DFT results

Within PBEsol, thortveitite (Sc2Si2O7) in C2/m is found to have a unit cell volume (22 atoms) of 253.0 Å³.
Within r2SCAN, orthorhombic ZnBe2Si3N6 in C222 is found to have a unit cell volume of 215.0 Å³, a number of formula units Z of 2 and a volume per atom of 8.960 Å³.